## ordered Mg0.8Zn0.2Rh (P4/mmm)
DFT (r2SCAN) results
energy above hull: 3 meV/atom
cohesive energy: 4.01 eV/atom
states at Fermi level: 0.47 per eV per atom
unenhanced Sommerfeld coefficient: 2.24 mJ/(mol K²)
density: 7.78 g/cm³

## NiIr3 (P4/mmm)
DFT (r2SCAN) results
energy above hull: 33 meV/atom
cohesive energy: 6.48 eV/atom
states at Fermi level: 0.95 per eV per atom
unenhanced Sommerfeld coefficient: 8.96 mJ/(mol K²)
density: 19.8 g/cm³
formation energy with spin-orbit coupling: 0.015 eV/atom